{"compound": "HfTiPt2", "space_group": "Amm2", "method": "r2SCAN meta-GGA", "mean net atomic charge of Hf from Bader analysis [e]": 1.84, "mean net atomic charge of Ti from Bader analysis [e]": 1.59, "mean net atomic charge of Pt from Bader analysis [e]": -1.71}
{"compound": "cubic Nd4Os6O19", "space_group": "I23", "method": "r2SCAN meta-GGA", "mean net atomic charge of Nd from Bader analysis [e]": 2.30, "mean net atomic charge of Os from Bader analysis [e]": 2.06, "mean net atomic charge of O from Bader analysis [e]": -1.13}
{"compound": "V2MnCoIr2Al2", "space_group": "P-4m2", "method": "r2SCAN meta-GGA", "mean net atomic charge of V from Bader analysis [e]": 1.13, "mean net atomic charge of Mn from Bader analysis [e]": 0.04, "mean net atomic charge of Co from Bader analysis [e]": -0.53, "mean net atomic charge of Ir from Bader analysis [e]": -2.87, "mean net atomic charge of Al from Bader analysis [e]": 1.99}
{"compound": "tetragonal CaPt2In7", "space_group": "I4/mmm", "method": "r2SCAN meta-GGA", "mean net atomic charge of Ca from Bader analysis [e]": 1.28, "mean net atomic charge of Pt from Bader analysis [e]": -1.35, "mean net atomic charge of In from Bader analysis [e]": 0.20}
{"compound": "monoclinic ordered CaSn0.5Ge0.5Se2", "space_group": "P2/m", "method": "r2SCAN+rVV10", "mean net atomic charge of Ca from Bader analysis [e]": 1.48, "mean net atomic charge of Sn from Bader analysis [e]": 0.98, "mean net atomic charge of Ge from Bader analysis [e]": 0.80, "mean net atomic charge of Se from Bader analysis [e]": -1.18}
{"compound": "tetragonal CaIn6", "space_group": "P4/nbm", "method": "r2SCAN meta-GGA", "mean net atomic charge of Ca from Bader analysis [e]": 1.39, "mean net atomic charge of In from Bader analysis [e]": -0.23}
{"compound": "monoclinic Ba6SbP2I3", "space_group": "C2/m", "method": "r2SCAN+rVV10", "mean net atomic charge of Ba from Bader analysis [e]": 1.35, "mean net atomic charge of Sb from Bader analysis [e]": -1.83, "mean net atomic charge of P from Bader analysis [e]": -1.91, "mean net atomic charge of I from Bader analysis [e]": -0.83}
{"compound": "BaIr2Si9", "space_group": "C2/c", "method": "r2SCAN meta-GGA", "mean net atomic charge of Ba from Bader analysis [e]": 1.32, "mean net atomic charge of Ir from Bader analysis [e]": -1.65, "mean net atomic charge of Si from Bader analysis [e]": 0.22}
{"compound": "rhombohedral RbPu3I8", "space_group": "R-3m", "method": "r2SCAN+rVV10", "mean net atomic charge of Rb from Bader analysis [e]": 0.79, "mean net atomic charge of Pu from Bader analysis [e]": 1.56, "mean net atomic charge of I from Bader analysis [e]": -0.69}
{"compound": "BaPdSn6", "space_group": "P4/mmm", "method": "r2SCAN meta-GGA", "mean net atomic charge of Ba from Bader analysis [e]": 1.30, "mean net atomic charge of Pd from Bader analysis [e]": -0.68, "mean net atomic charge of Sn from Bader analysis [e]": -0.10}
{"compound": "monoclinic Cs3Ca2PaTe6", "space_group": "C2/m", "method": "r2SCAN+rVV10", "mean net atomic charge of Cs from Bader analysis [e]": 0.76, "mean net atomic charge of Ca from Bader analysis [e]": 1.48, "mean net atomic charge of Pa from Bader analysis [e]": 1.97, "mean net atomic charge of Te from Bader analysis [e]": -1.20}
{"compound": "orthorhombic CsMg(NH)(NH2)", "space_group": "Pnma", "method": "r2SCAN meta-GGA", "mean net atomic charge of Cs from Bader analysis [e]": 0.80, "mean net atomic charge of Mg from Bader analysis [e]": 1.69, "mean net atomic charge of N from Bader analysis [e]": -1.64, "mean net atomic charge of H from Bader analysis [e]": 0.27}
{"compound": "trigonal MnRh3Al2", "space_group": "P-3m1", "method": "r2SCAN meta-GGA", "mean net atomic charge of Mn from Bader analysis [e]": 0.85, "mean net atomic charge of Rh from Bader analysis [e]": -1.61, "mean net atomic charge of Al from Bader analysis [e]": 2.00}
{"compound": "Hf6PdCu", "space_group": "I4/mmm", "method": "r2SCAN meta-GGA", "mean net atomic charge of Hf from Bader analysis [e]": 0.45, "mean net atomic charge of Pd from Bader analysis [e]": -1.61, "mean net atomic charge of Cu from Bader analysis [e]": -1.08}
{"compound": "LiTlSrF6", "space_group": "P312", "method": "r2SCAN meta-GGA", "mean net atomic charge of Li from Bader analysis [e]": 0.92, "mean net atomic charge of Tl from Bader analysis [e]": 1.93, "mean net atomic charge of Sr from Bader analysis [e]": 1.75, "mean net atomic charge of F from Bader analysis [e]": -0.77}
{"compound": "tetragonal Sc5Rh4Pd", "space_group": "P4/mmm", "method": "r2SCAN meta-GGA", "mean net atomic charge of Sc from Bader analysis [e]": 1.58, "mean net atomic charge of Rh from Bader analysis [e]": -1.60, "mean net atomic charge of Pd from Bader analysis [e]": -1.48}
{"compound": "monoclinic C4H14CdCl2N2O5S", "space_group": "P2_1", "method": "r2SCAN+rVV10", "mean net atomic charge of Cl from Bader analysis [e]": -0.67}
{"compound": "tetragonal ordered CsRbTe0.5Se0.5", "space_group": "P4mm", "method": "r2SCAN+rVV10", "mean net atomic charge of Cs from Bader analysis [e]": 0.73, "mean net atomic charge of Rb from Bader analysis [e]": 0.76, "mean net atomic charge of Te from Bader analysis [e]": -1.48, "mean net atomic charge of Se from Bader analysis [e]": -1.51}
{"compound": "FrAs2Se4", "space_group": "P-1", "method": "r2SCAN+rVV10", "mean net atomic charge of Fr from Bader analysis [e]": 0.80, "mean net atomic charge of As from Bader analysis [e]": 0.59, "mean net atomic charge of Se from Bader analysis [e]": -0.49}
{"compound": "monoclinic Na2MnCr2Se6", "space_group": "C2/m", "method": "r2SCAN meta-GGA", "mean net atomic charge of Na from Bader analysis [e]": 0.86, "mean net atomic charge of Mn from Bader analysis [e]": 1.21, "mean net atomic charge of Cr from Bader analysis [e]": 1.28, "mean net atomic charge of Se from Bader analysis [e]": -0.91}
{"compound": "Tl2PbHg2Se4", "space_group": "C2/m", "method": "r2SCAN+rVV10", "mean net atomic charge of Tl from Bader analysis [e]": 0.58, "mean net atomic charge of Pb from Bader analysis [e]": 0.95, "mean net atomic charge of Hg from Bader analysis [e]": 0.33, "mean net atomic charge of Se from Bader analysis [e]": -0.69}
{"compound": "ZrNb3Rh6", "space_group": "P21/m", "method": "r2SCAN meta-GGA", "mean net atomic charge of Zr from Bader analysis [e]": 1.66, "mean net atomic charge of Nb from Bader analysis [e]": 1.16, "mean net atomic charge of Rh from Bader analysis [e]": -0.86}
{"compound": "orthorhombic Y3RhIr2Ga2Sn", "space_group": "Amm2", "method": "r2SCAN meta-GGA", "mean net atomic charge of Y from Bader analysis [e]": 1.70, "mean net atomic charge of Rh from Bader analysis [e]": -1.31, "mean net atomic charge of Ir from Bader analysis [e]": -1.88, "mean net atomic charge of Ga from Bader analysis [e]": -0.01, "mean net atomic charge of Sn from Bader analysis [e]": 0.00}
{"compound": "tetragonal potassium tetrachloropalladate (K2PdCl4)", "space_group": "P4/mmm", "method": "r2SCAN+rVV10", "mean net atomic charge of K from Bader analysis [e]": 0.86, "mean net atomic charge of Pd from Bader analysis [e]": 0.63, "mean net atomic charge of Cl from Bader analysis [e]": -0.59}